Simulation summary

r²SCAN gives epsilon-FeSi-type NiSi a conventional cell volume of 88.96 Å³ and a number of formula units Z of 4.
EAM (force field) gives FeCoNi in Pmm2 a conventional cell volume (Z = 2) of 67.33 Å³.
GGA-PBE predicts that LaPt in Fm-3m has a conventional cell volume of 218.7 Å³ and a number of atoms in the cell of 8.
r²SCAN predicts that Mg2TiSn in P4/mmm has a conventional cell volume of 78.95 Å³ and a number of atoms in the cell of 4.
r²SCAN gives Sr2MgWO6 in Fm-3m a conventional cell volume (40 atoms) of 497.1 Å³.
GGA-PBE predicts that Ba2MgFe4Sn4 in Cmcm has a conventional cell volume of 1066 Å³ and a number of formula units Z of 4.
MACE-MPA-0 (machine-learned potential) predicts that Ruddlesden-Popper Ba2ZrO4 in I4/mmm has a conventional cell volume of 246.3 Å³ and a number of formula units Z of 2.
GGA-PBEsol predicts that ZnSe in Fm-3m has a conventional cell volume of 146.3 Å³ and a number of atoms in the cell of 8.
AM05 gives ZnWSe4 in P2/c a conventional cell volume of 270.4 Å³ and a number of atoms in the cell of 12.
r2SCAN+rVV10 gives rhombohedral graphite (C) a conventional cell volume (hexagonal axes, 6 atoms) of 52.29 Å³.
r²SCAN gives YGaMoO6 in P212121 a conventional cell volume (Z = 4) of 414.7 Å³.
r2SCAN+U predicts that Cu4Mg2V6O21 in P1 has a conventional cell volume (Z = 2) of 881.8 Å³.
GGA-PBEsol predicts that In3GaAlAs5 in R3m has a conventional cell volume (hexagonal axes) of 779.0 Å³ and a number of formula units Z of 3.
HSE gives BaGaTaO5 in C2/c a conventional cell volume (32 atoms) of 463.2 Å³.
r²SCAN predicts that ScV6Ga6 in Immm has a conventional cell volume of 410.8 Å³ and a number of formula units Z of 2.
TM gives NiAuPd3In in P-6m2 a conventional cell volume of 92.24 Å³ and a number of atoms in the cell of 6.
r²SCAN gives CaTl2Bi2 in P63/mmc a conventional cell volume (Z = 2) of 365.9 Å³ and a volume per atom of 36.59 Å³.
HSEsol predicts that Ba5In4Te4S7 in Imm2 has a conventional cell volume (40 atoms) of 1236 Å³ and a volume per atom of 30.91 Å³.
r²SCAN gives Ta in Im-3m a conventional cell volume (2 atoms) of 36.20 Å³.
MACE-MPA-0 (machine-learned potential) gives Fe3Co2Ni7 in Amm2 a conventional cell volume of 268.7 Å³ and a number of atoms in the cell of 24.
SevenNet-l3i5 (machine-learned potential) predicts that Cd2Ru2O7 in Fd-3m has a conventional cell volume of 1079 Å³ and a number of atoms in the cell of 88.
MACE-MPA-0 (machine-learned potential) predicts that Ru2CoNi2Al3 in R3m has a conventional cell volume (hexagonal axes) of 302.5 Å³ and a number of atoms in the cell of 24.
r²SCAN predicts that Mg2Si5As8 in P-4 has a conventional cell volume of 343.2 Å³, a number of atoms in the cell of 15 and a volume per atom of 22.88 Å³.
PBE+D3(BJ) predicts that Al4TeSe2S in P3m1 has a conventional cell volume of 200.7 Å³ and a number of formula units Z of 1.
r2SCAN+rVV10 predicts that Ba2LaGaS5 in P-1 has a conventional cell volume of 493.7 Å³ and a number of atoms in the cell of 18.
GGA-PBEsol gives ordered Zr0.5Ti0.5Co in Fm-3m a conventional cell volume (16 atoms) of 225.5 Å³ and a volume per atom of 14.09 Å³.
r2SCAN+D3(BJ) predicts that KRbAl2Te4 in P2/m has a conventional cell volume (8 atoms) of 285.5 Å³.
GGA-PBE predicts that KAuSe2 in P4/mbm has a conventional cell volume of 234.6 Å³, a number of atoms in the cell of 8 and a volume per atom of 29.32 Å³.
r2SCAN+rVV10 predicts that Bi2Sn2TeCl5 in R-3m has a conventional cell volume (hexagonal axes) of 1835 Å³ and a number of formula units Z of 6.
GGA-PBE gives NaGdS2 in R-3m a conventional cell volume (hexagonal axes) of 282.5 Å³, a number of formula units Z of 3 and a volume per atom of 23.54 Å³.
SevenNet-0 (machine-learned potential) gives AuIn4P2 in C2/m a conventional cell volume (14 atoms) of 343.2 Å³ and a volume per atom of 24.51 Å³.
GGA-PBEsol gives Ni2In-type Rb2S a conventional cell volume of 190.3 Å³ and a number of formula units Z of 2.